First-principles data

triclinic HgSbS3 [P-1] by LDA => cell volume V 237.9 Å³, number of atoms in the cell 10
tetragonal Ni2Th [P4/nmm] by PBE => conventional cell volume (Z = 2) 108.2 Å³
YFeI [P-3m1] by rev-vdW-DF2 => volume of the unit cell (6 atoms) 154.8 Å³
hexagonal HfSiC2 [P6_3mc] by PBEsol => unit-cell volume (Z = 2) 103.8 Å³
cubic TlPtZrLi [F-43m] by r2SCAN+rVV10 => cell volume 278.2 Å³, number of atoms in the cell 16, volume per atom 17.39 Å³
trigonal ordered Ga0.625Sc0.375N [P3m1] by r2SCAN+SOC => conventional cell volume (16 atoms) 200.2 Å³, volume per atom 12.51 Å³
tetragonal Al3NiPtRu [P4mm] by PBE => volume of the unit cell 80.72 Å³, number of atoms in the cell 6
PdBi4 [P4/nbm] by r2SCAN+rVV10 => cell volume V (Z = 2) 277.8 Å³